Calculated properties

* YbIr₂ (Fd3̄m): r2SCAN distance to the convex hull 0.0 meV per atom, cohesive energy E_c 6.16 eV per atom, electronic DOS g(E_F) 1.95 per eV per atom, band-structure Sommerfeld coefficient γ_band 13.80 mJ/(mol K²), theoretical density 17.57 g/cm^3, E_form (SOC) -0.779 eV per atom
* CuMnRuO₆ (P3̄1c): r²SCAN+U distance to the convex hull 65 meV per atom, electronic DOS g(E_F) 0.44 per eV per atom, band-structure Sommerfeld coefficient γ_band 9.45 mJ/(mol K²), theoretical density 5.88 g/cm^3
* BaPd2Sb2 (I4/mmm), +1.2% uniaxial strain along [100]: PBEsol+DMFT γ_el 4.765 mJ/(mol K²)
* Al₆Am₄PoO₁₂ (I4̄3m): r2SCAN distance to the convex hull 0.0 meV per atom, cohesive energy E_c 5.95 eV per atom, electronic DOS g(E_F) 0.03 per eV per atom, band-structure Sommerfeld coefficient γ_band 1.4 mJ/(mol K²), theoretical density 6.17 g/cm^3, E_form (SOC) -2.997 eV per atom
* YCu4Au8 (I4/mmm): r2SCAN distance to the convex hull 0.0 meV per atom, cohesive energy E_c 3.90 eV per atom, electronic DOS g(E_F) 0.29 per eV per atom, band-structure Sommerfeld coefficient γ_band 9.0 mJ/(mol K²), theoretical density 14.74 g/cm^3, E_form (SOC) -0.284 eV per atom
* VTi5C6 (C2/m), +1.5% biaxial strain in the (100) plane: PBEsol+DMFT γ_el 8.34 mJ/(mol K²)
* SrPtAs (P2₁3): r²SCAN+rVV10, harmonic upper limit of the phonon spectrum calculated with vdW-corrected r²SCAN 254 cm⁻¹, S_vib(298 K, r2SCAN+vdW) 123.3 J/(mol K), ω of the most imaginary phonon mode (vdW-corrected r2SCAN, negative, 0 if absent) 0 cm⁻¹, single-axis r.m.s. atomic displacement √⟨u²⟩ of Pt at T = 0 K (r2SCAN with van der Waals correction) 0.03521 Å, ⟨F⟩_Pt (r²SCAN) 143 N/m, 1D u_rms(Pt) at 298 K (r2SCAN) 0.100 Å
* CoAl₂ (Fm3̄m), at the lattice parameters of PtAl₂: PBEsol+DMFT γ_el 6.765 mJ/(mol K²)
* NdOs₂Si₂ (I4/mmm): r2SCAN (remark: 4f levels left out) distance to the convex hull 0.0 meV per atom, electronic DOS g(E_F) 0.47 per eV per atom, band-structure Sommerfeld coefficient γ_band 5.55 mJ/(mol K²), theoretical density 11.09 g/cm^3, E_form (SOC) -0.760 eV per atom
* NaBrO₂·3H₂O (P1̄): r²SCAN+rVV10 vibrational contribution to the entropy at 50 K 29 J/(mol K), vibrational contribution to the entropy at 100 K 75 J/(mol K), vibrational contribution to the entropy at 200 K 159 J/(mol K), vibrational contribution to the entropy at 298 K 225 J/(mol K), vibrational contribution to the entropy at 600 K 372 J/(mol K), vibrational contribution to the entropy at 1000 K 499 J/(mol K)
* Y₄Ga₃ (R3̄): r2SCAN distance to the convex hull 136 meV per atom, cohesive energy E_c 4.12 eV per atom, electronic DOS g(E_F) 0.65 per eV per atom, band-structure Sommerfeld coefficient γ_band 10.64 mJ/(mol K²), theoretical density 5.54 g/cm^3
* Ti₃Ag (P4/nmm): r2SCAN distance to the convex hull 59 meV per atom, cohesive energy E_c 4.20 eV per atom, electronic DOS g(E_F) 1.04 per eV per atom, band-structure Sommerfeld coefficient γ_band 9.80 mJ/(mol K²), theoretical density 6.06 g/cm^3
* Cr₃CAs (Cmcm): PBEsol+DMFT (remark: not the ground state) γ_el 47.535 mJ/(mol K²)
* La₂NiP₂ (I4/mmm), (100) biaxial strain, ε = +1.5%: PBEsol+DMFT γ_el 4.375 mJ/(mol K²)
* BaTeSe (Imm2): r²SCAN+rVV10 distance to the convex hull 101 meV per atom, cohesive energy E_c 3.97 eV per atom, electronic DOS g(E_F) 0.19 per eV per atom, band-structure Sommerfeld coefficient γ_band 1.38 mJ/(mol K²), theoretical density 5.40 g/cm^3, E_form (SOC) -1.493 eV per atom
* GeSb₂Se₅ (P2₁/m): PET-MAD, harmonic, on a structure that the potential relaxed and DFT didn't ω_upper/ω_lower of the lowest phonon gap (MLIP, 1 if none) 1.09, ZPE (MLIP) 23.9 meV per atom, harmonic lattice entropy at 298 K from ML force field phonons 332.0 J/(mol K)
* Hf₂CoAl₃ (P6₃/mmc): PBEsol+DMFT γ_el 28.092 mJ/(mol K²)
* Hf₂Rh₆B (Fm3̄m): r2SCAN distance to the convex hull 0.0 meV per atom, cohesive energy E_c 6.64 eV per atom, electronic DOS g(E_F) 0.61 per eV per atom, band-structure Sommerfeld coefficient γ_band 12.96 mJ/(mol K²), theoretical density 12.85 g/cm^3, E_form (SOC) -0.912 eV per atom
* La₁₂Al₇Si (I4/mcm): r2SCAN distance to the convex hull 34 meV per atom, cohesive energy E_c 4.24 eV per atom, electronic DOS g(E_F) 0.81 per eV per atom, band-structure Sommerfeld coefficient γ_band 38.2 mJ/(mol K²), theoretical density 5.13 g/cm^3
* LaPd₄In₂Ga (R3̄m): r2SCAN distance to the convex hull 83 meV per atom, cohesive energy E_c 4.18 eV per atom, electronic DOS g(E_F) 0.48 per eV per atom, band-structure Sommerfeld coefficient γ_band 9.12 mJ/(mol K²), theoretical density 9.21 g/cm^3
* YNiRuB2 (I-4m2): r2SCAN distance to the convex hull 21 meV per atom, cohesive energy E_c 6.07 eV per atom, electronic DOS g(E_F) 0.30 per eV per atom, band-structure Sommerfeld coefficient γ_band 3.55 mJ/(mol K²), theoretical density 6.96 g/cm^3
* Hf₂V₃Ga (P6₃/mmc), double counting: fixed, bands: pbesol, kelvin: 600: PBEsol+DMFT at 600 K with a fixed double counting magnetic-ion character at the poorer band edge in DMFT, set to 0 if gapless or if a wide band determines the gap 0.00 %, electronic heat capacity coefficient by DMFT 31.2 mJ/(mol K²)
* Cs2KFeF6 (Fm-3m): r²SCAN, quasi-harmonic to first order, at constant pressure, with the electrons' part, if any C_p(300 K) from r2SCAN 234 J/(mol K)
* Mg₂TeS (R3m): r²SCAN+rVV10 isochoric molar heat capacity at 50 K 26.4 J/(mol K), isochoric molar heat capacity at 100 K 54.0 J/(mol K), isochoric molar heat capacity at 200 K 82.0 J/(mol K), isochoric molar heat capacity at 298 K 90.8 J/(mol K), isochoric molar heat capacity at 600 K 97.6 J/(mol K), isochoric molar heat capacity at 1000 K 98.8 J/(mol K)
* SrCu2Zn (R-3m): r2SCAN distance to the convex hull 0.0 meV per atom, cohesive energy E_c 2.92 eV per atom, electronic DOS g(E_F) 0.43 per eV per atom, band-structure Sommerfeld coefficient γ_band 4.08 mJ/(mol K²), theoretical density 5.65 g/cm^3
* CaPd₂Ag₁₀ (Fmmm): r2SCAN distance to the convex hull 56 meV per atom, cohesive energy E_c 3.11 eV per atom, electronic DOS g(E_F) 0.30 per eV per atom, band-structure Sommerfeld coefficient γ_band 9.2 mJ/(mol K²), theoretical density 9.19 g/cm^3
* RuRhCo6 (Pmm2): PBEsol+DMFT γ_el 96.24 mJ/(mol K²)
* Nb₂RhCu (P4/mmm): r2SCAN distance to the convex hull 66 meV per atom, cohesive energy E_c 5.76 eV per atom, electronic DOS g(E_F) 0.71 per eV per atom, band-structure Sommerfeld coefficient γ_band 6.72 mJ/(mol K²), theoretical density 9.65 g/cm^3
* NbS₂ (R3̄m): r²SCAN+rVV10 distance to the convex hull 50 meV per atom, cohesive energy E_c 5.48 eV per atom, electronic DOS g(E_F) 0.62 per eV per atom, band-structure Sommerfeld coefficient γ_band 4.38 mJ/(mol K²), theoretical density 4.35 g/cm^3 [experimental value: NbS2 (2H, P63/mmc): Sommerfeld coefficient 18 mJ/(mol K²) (approximate value); NbS2 (phase not stated): cohesive energy 5.68 eV per atom, density 4.4 g/cm³]
* Nb₂CoSi₂(010) surface (C2/m), 5.5 Å thin film: PBEsol+DMFT γ_el 15.845 mJ/(mol K²)
* YZr₄Rh₅ (P4/mmm): r2SCAN distance to the convex hull 45 meV per atom, cohesive energy E_c 6.23 eV per atom, electronic DOS g(E_F) 0.72 per eV per atom, band-structure Sommerfeld coefficient γ_band 16.9 mJ/(mol K²), theoretical density 8.82 g/cm^3
* Ba₇Ag₄Au (Cm): r2SCAN distance to the convex hull 59 meV per atom, cohesive energy E_c 2.69 eV per atom, electronic DOS g(E_F) 0.71 per eV per atom, band-structure Sommerfeld coefficient γ_band 20.2 mJ/(mol K²), theoretical density 5.10 g/cm^3, E_form (SOC) -0.262 eV per atom